Calculated properties

When tetragonal V$_2$MoAl (P4/mmm, #123) is calculated with r²SCAN, the color coordinate L* is 81, the CIELAB a* is -2, the b* is -1 and the CIELAB chroma is 2.